Calculated properties

La₄SrON₄ (I4/m, tetragonal), p-type transport
functional: r²SCAN+SOC
remark: The undoped crystal's own electrons and holes change the coefficient by 10 μV/K or more up to 10¹⁸ per cm³ at 600 K and up to 10¹⁹ at 900 K, and the second set's often at heavier doping and lower temperature too. Those values, of which some even have their sign reversed, hang on the gap, and on giving electrons and holes the same relaxation time. r2SCAN usually makes a gap too narrow. HSE06 gives these bands a gap of 1.31 eV
S at carrier concentration 1e+18 cm⁻³ and T = 600 K: 669 μV K⁻¹
S at carrier concentration 1e+19 cm⁻³ and T = 600 K: 526 μV K⁻¹
S at carrier concentration 1e+20 cm⁻³ and T = 600 K: 329 μV K⁻¹
S at carrier concentration 1e+21 cm⁻³ and T = 600 K: 142 μV K⁻¹

Ti2NbAl5 (Pmm2)
functional: HSE06
Debye temperature (elastic): 599.1 K

Rb3Ag(PO4)2 (P-1)
functional: r2SCAN
energy above the convex hull: 0.0 meV/atom
cohesive energy (E_coh): 4.50 eV/atom
theoretical density: 3.66 g cm⁻³

VPtO₄ (I4₁md, tetragonal)
functional: r²SCAN+U
formation energy from the elements: -1.63 eV/atom

Ba3B2S6 (C2/c), at 300 K
functional: r²SCAN+rVV10
phononic part of the thermal conductivity: 1.7 W/(m K)
monoisotopic lattice thermal conductivity: 1.8 W/(m K)
lattice thermal conductivity including grain-boundary scattering (100 nm grains): 1.3 W/(m K)
thermal diffusivity α (lattice only): 1.3 mm²/s
CV/V: 1.33 MJ/(m³ K)
heat-capacity-weighted anharmonic linewidth-to-frequency ratio in percent: 2.2

CoAcO₃ (Pm3̄m, cubic)
functional: r2SCAN
theoretical density: 9.36 g cm⁻³

strontium indium oxide (Pnma, orthorhombic), Sr-on-In antisite defect (SrIn), direct coordinates 0.07 0.25 0.39, Wyckoff symbol 4c
functional: HSE06
emission linewidth at room temperature for electron capture by the 0 charge state: 0.59 eV

Pa₂Pb₃Se₈ (C2/m, monoclinic)
functional: r²SCAN+rVV10
energy above the convex hull: 74 meV/atom
cohesive energy (E_coh): 4.47 eV/atom
theoretical density: 6.97 g cm⁻³
formation energy E_f calculated with spin–orbit coupling (SOC): -0.999 eV/atom